When Ni6Cd2TlSn2 (R-3m) is calculated with r²SCAN, the unit-cell volume (hexagonal axes, 66 atoms) is 1072 Å³.
We ran HSE06 on LiPmTe2 (P3m1) and found that its unit-cell volume (4 atoms) is 131.8 Å³ and its volume per atom is 32.94 Å³.
When Mg₅Ga₂Sn (No. 123) is calculated with r²SCAN, the unit-cell volume (8 atoms) is 163.1 Å³ and the volume per atom is 20.39 Å³.
We ran r²SCAN on Cu₂CrO₅ (No. 88) and found that its unit-cell volume is 369.3 Å³, its number of atoms in the cell is 32 and its volume per atom is 11.54 Å³.
We ran r²SCAN on Mn₃Co₄Ga (No. 139) and found that its unit-cell volume (16 atoms) is 182.9 Å³.
We ran r²SCAN on Ba₃ErRu₂O₉ (No. 194) and found that its unit-cell volume (Z = 2) is 432.9 Å³.
We ran r²SCAN+U on CaMg₆MnO₈ (No. 123) and found that its unit-cell volume is 163.8 Å³ and its number of formula units Z is 1.
We ran r²SCAN on MgNb₂CO₂ (No. 164) and found that its unit-cell volume (6 atoms) is 65.22 Å³ and its volume per atom is 10.87 Å³.
We ran r²SCAN+rVV10 on AgGa₂AsSe₂ (No. 119) and found that its unit-cell volume is 286.9 Å³, its number of atoms in the cell is 12 and its volume per atom is 23.91 Å³.
We ran PBE on In2SeS (Pmn21) and found that its unit-cell volume is 219.2 Å³ and its number of formula units Z is 2.
We ran r²SCAN-L on TiIrAl₃ (No. 156) and found that its unit-cell volume (Z = 1) is 84.33 Å³ and its volume per atom is 16.87 Å³.
We ran PET-MAD-S 1.6 (machine-learned potential) on Cd3Hg3Se2Te4 (P3m1) and found that its unit-cell volume is 399.3 Å³ and its number of formula units Z is 1.
When 3R-TaS₂ (No. 160) is calculated with LDA, the unit-cell volume (hexagonal axes, 9 atoms) is 163.2 Å³.
When Ti6MoAl5 (Cmmm) is calculated with WC, the unit-cell volume is 381.0 Å³, the number of atoms in the cell is 24 and the volume per atom is 15.87 Å³.
We ran PBEsol on CaPbOPo (No. 129) and found that its unit-cell volume (8 atoms) is 205.8 Å³.
When Tl₂CdHfSe₄ (No. 15) is calculated with r²SCAN+rVV10, the unit-cell volume (32 atoms) is 842.6 Å³ and the volume per atom is 26.33 Å³.
We ran r²SCAN on Co₁₂Ni (No. 148) and found that its unit-cell volume (hexagonal axes, 39 atoms) is 420.8 Å³.
We ran PBE on K2LiP (Cmcm) and found that its unit-cell volume is 460.2 Å³, its number of atoms in the cell is 16 and its volume per atom is 28.77 Å³.
When HfTaTi₂Si₄ (No. 6) is calculated with PET-OMAD-S (machine-learned potential), the unit-cell volume (8 atoms) is 121.0 Å³.
When NaSnSb (P63mc) is calculated with r²SCAN+rVV10, the unit-cell volume is 187.1 Å³ and the number of formula units Z is 2.
We ran r²SCAN on Pd₇Cu (No. 225) and found that its unit-cell volume is 465.9 Å³ and its number of formula units Z is 4.
When VAu₅BeSb₃ (No. 123) is calculated with r²SCAN+rVV10, the unit-cell volume (Z = 1) is 211.9 Å³ and the volume per atom is 21.19 Å³.
We ran PBEsol on Ta₃AsP₂ (No. 187) and found that its unit-cell volume is 95.80 Å³ and its number of formula units Z is 1.
When magnetoplumbite-type SrFe₁₂O₁₉ is calculated with r²SCAN+U, the unit-cell volume is 695.0 Å³ and the number of formula units Z is 2.